{"formula": "Sr4CdSnP2As2", "sg": "Pm", "xc": "MACE-MPA-0 (machine-learned potential)", "unit cell volume [Å³]": 304.3, "number of atoms in the cell": 10}
{"formula": "filled skutterudite TlFe₄Sb₁₂", "xc": "DFT-r2SCAN", "unit-cell volume [Å³]": 794.2, "number of atoms in the cell": 34}
{"formula": "BiInO3", "sg": "Pcca", "xc": "MS1", "unit cell volume [Å³]": 318.9, "number of formula units Z": 4, "volume per atom [Å³]": 15.94}
{"formula": "Zn₂NiMnHfGe₄", "sg": "Cmcm, No. 63", "xc": "DFT-r2SCAN", "unit cell volume [Å³]": 1119, "number of formula units Z": 8}
{"formula": "GaAl", "sg": "C2/m", "xc": "DFT-r2SCAN", "unit cell volume [Å³]": 132.2, "number of formula units Z": 4, "volume per atom [Å³]": 16.52}
{"formula": "SnSrBaS₄", "sg": "I4mm, No. 107", "xc": "DFT-HSE06", "volume of the unit cell [Å³]": 376.4, "number of atoms in the cell": 14}
{"formula": "ReB2-type MnB₂", "xc": "DFT-r2SCAN", "volume of the unit cell (Z = 2) [Å³]": 46.02, "volume per atom [Å³]": 7.670}
{"formula": "PdNb₂", "sg": "C2/m, No. 12", "xc": "N12", "unit cell volume (Z = 2) [Å³]": 99.24, "volume per atom [Å³]": 16.54}
{"formula": "Cd₂Mg₂Sr", "sg": "I4/mmm, No. 139", "xc": "PET-OMat-S (machine-learned potential)", "unit cell volume (10 atoms) [Å³]": 280.0, "volume per atom [Å³]": 28.00}
{"formula": "Ni3Ti-type Pd₃Hf", "xc": "HSE06+D3", "unit cell volume [Å³]": 241.1, "number of formula units Z": 4}
{"formula": "defect chalcopyrite Al₂CdTe₄", "xc": "HSEsol", "unit cell volume [Å³]": 445.1, "number of formula units Z": 2, "volume per atom [Å³]": 31.79}
{"formula": "α-LaC₂", "xc": "r2SCAN+rVV10", "unit-cell volume (Z = 2) [Å³]": 101.7}
{"formula": "HfU₂Rb₂Se₆", "sg": "C2/m, No. 12", "xc": "r2SCAN+rVV10", "volume of the unit cell [Å³]": 709.5, "number of formula units Z": 2}
{"formula": "GaAlN2", "sg": "R3m", "xc": "HSE12s", "cell volume V (hexagonal axes) [Å³]": 258.3, "number of formula units Z": 6}
{"formula": "Sb₄SeS₃I₄", "sg": "Pm, No. 6", "xc": "PET-MAD-S 1.6+D3(BJ) (machine-learned potential)", "volume of the unit cell (12 atoms) [Å³]": 365.8}
{"formula": "ScYP₂", "sg": "P4/mmm, No. 123", "xc": "DFT (LDA)", "unit cell volume (Z = 1) [Å³]": 78.81, "volume per atom [Å³]": 19.70}
{"formula": "Pt₂Au", "sg": "P3̄m1, No. 164", "xc": "PET-OMAD-S (machine-learned potential)", "unit cell volume (3 atoms) [Å³]": 46.83, "volume per atom [Å³]": 15.61}
{"formula": "Zn₄Rh₅Co₃B₄", "sg": "P1, No. 1", "xc": "DFT-PBEsol", "cell volume (Z = 1) [Å³]": 176.3}
{"formula": "GaIn₃SbAs₃", "sg": "P3m1, No. 156", "xc": "DFT-r2SCAN", "unit-cell volume (8 atoms) [Å³]": 229.5}
{"formula": "MoW₂S₆", "sg": "P6̄m2, No. 187", "xc": "r2SCAN+D3(BJ)", "unit-cell volume (Z = 1) [Å³]": 166.3, "volume per atom [Å³]": 18.48}
{"formula": "Ti₂Si", "sg": "P6̄2m, No. 189", "xc": "DFT (LDA)", "unit-cell volume [Å³]": 134.8, "number of atoms in the cell": 9, "volume per atom [Å³]": 14.98}
{"formula": "NiPtFe₅Mn", "sg": "Amm2, No. 38", "xc": "GAM", "unit cell volume (Z = 2) [Å³]": 208.4}
{"formula": "B2 AlCo", "sg": "Pm3̄m, No. 221", "xc": "rev-vdW-DF2", "unit cell volume (2 atoms) [Å³]": 22.81}
{"formula": "Cs₂Sb₂STe₂Se", "sg": "P1, No. 1", "xc": "DFT-PBEsol", "volume of the conventional unit cell [Å³]": 324.9, "number of formula units Z": 1}
{"formula": "MoUSrO₆", "sg": "C2/c, No. 15", "xc": "r2SCAN+U", "unit-cell volume [Å³]": 555.8, "number of atoms in the cell": 36, "volume per atom [Å³]": 15.44}
{"formula": "Mo₂W₅Nb", "sg": "I4/mmm, No. 139", "xc": "DFT-r2SCAN", "unit cell volume [Å³]": 256.6, "number of atoms in the cell": 16}
{"formula": "TiSnBa₂O₆", "sg": "Fm3̄m, No. 225", "xc": "DFT-PBE", "cell volume [Å³]": 549.8, "number of atoms in the cell": 40}
{"formula": "RhNiAl2", "sg": "C2/m", "xc": "PW91", "cell volume V [Å³]": 108.5, "number of formula units Z": 2, "volume per atom [Å³]": 13.56}
{"formula": "Ag₂LiNaI₄", "sg": "P2/m, No. 10", "xc": "DFT-r2SCAN", "unit cell volume (8 atoms) [Å³]": 235.7, "volume per atom [Å³]": 29.46}
{"formula": "CaRh2GaGe", "sg": "I4mm", "xc": "DFT-r2SCAN", "unit cell volume [Å³]": 179.8, "number of formula units Z": 2, "volume per atom [Å³]": 17.98}
{"formula": "In2Te2S3", "sg": "C2/m", "xc": "r2SCAN+rVV10", "conventional cell volume [Å³]": 395.2, "number of formula units Z": 2}
{"formula": "Li2AlBS4", "sg": "I-4", "xc": "DFT-r2SCAN", "unit cell volume (16 atoms) [Å³]": 277.9, "volume per atom [Å³]": 17.37}